Computed values

According to r²SCAN, Zr3Si2 (P4/mbm, no. 127) has a mean energy for a set of vacant lattice sites of 2.53 eV.
At the r²SCAN level, NaCaBi2 (P4/mmm) shows a mean energy for a set of vacant lattice sites of 0.72 eV.
At the r²SCAN level, ZrCoNi4 (F-43m, no. 216) shows a mean energy for a set of vacant lattice sites of 1.93 eV.
At the r²SCAN level, SrLaCu4 (Pmmm, no. 47) shows a mean energy for a set of vacant lattice sites of 1.18 eV.